First-principles data

Q: What does DFT (r2SCAN) give for CrMn2Se3S in No. 8?
A: The states at the Fermi level is 0.25 per eV per atom.